First-principles data

With MACE-MPA-0 (machine-learned potential), we obtain for Hf<sub>2</sub>Pt<sub>2</sub>ZnHg (#2) (remark: doubtful: the cell and its end members may not have kept one structure) a HfPtZn–HfPtHg mixing energy (Cmcm endmembers as reference) of 0.796 meV atom⁻¹.